Simulation summary

[MACE-MPA-0 (machine-learned potential)] rhombohedral magnesium orthotellurate (Mg₃TeO₆) in R3̄: unit cell volume (hexagonal axes) = 682.2 Å³, number of formula units Z = 6
[WC] Mg2GeO4 in Fd-3m: volume of the unit cell = 575.8 Å³, number of atoms in the cell = 56
[r²SCAN+U+rVV10] CsIn2TiCl6 in C2/m: unit cell volume (20 atoms) = 629.8 Å³
[r²SCAN] triclinic Li₄HP₅O₁₅ in P1̄: unit cell volume (Z = 2) = 519.0 Å³